{"formula": "AlO₄P", "sg": "P6₃mc", "xc": "r²SCAN", "largest electrons' part of the Pockels coefficient [pm/V]": 0.23}